Q: What does DFT (r2SCAN) give for cubic In2V2O7 in Fd-3m?
A: The conventional cell volume (88 atoms) is 952.2 Å³ and the volume per atom is 10.82 Å³.

Q: What does DFT (r2SCAN) give for rhombohedral Li4ZnGa2 in R-3m?
A: The unit-cell volume (hexagonal axes, Z = 6) is 617.4 Å³.

Task: estimate the DFT (r2SCAN) result for tetragonal MgPtGa3 in I4mm.
Answer: cell volume (10 atoms) 176.6 Å³

Q: What does DFT (PBEsol) give for cubic NbWCr2 in Fm-3m?
A: The conventional cell volume (Z = 4) is 221.5 Å³.

Task: estimate the rigid-ion Morse (force field) result for tetragonal SiGeO4 in I-4 (remark: doubtful).
Answer: volume of the conventional unit cell 226.4 Å³, number of formula units Z 2 and volume per atom 18.86 Å³

Q: What does DFT (r2SCAN) give for KBe4P3 in R-3m?
A: The volume of the unit cell (hexagonal axes) is 375.8 Å³ and the number of atoms in the cell is 24.

Task: estimate the DFT (r2SCAN) result for monoclinic Cu3PS2Se2 in C2.
Answer: unit-cell volume 299.4 Å³, number of formula units Z 2 and volume per atom 18.71 Å³

Task: estimate the MACE-MPA-0 (machine-learned potential) result for MnSi in Pm-3m.
Answer: conventional cell volume 21.27 Å³ and number of formula units Z 1